Task: estimate the HSE06 hybrid DFT result for SnHfBr6 [P-31c].
Answer: calculated band gap 3.44 eV